At the PET-OMAD-S (machine-learned potential) level, trigonal Be₂Cd₄Se₃Te₃ in P3m1, No. 156 shows a cell volume V of 324.9 Å³ and a number of formula units Z of 1.
At the rigid-ion Morse (force field) level, rhombohedral Mg₄Zn₃O₇ in R3m, No. 160 shows a cell volume V (hexagonal axes, Z = 3) of 391.5 Å³.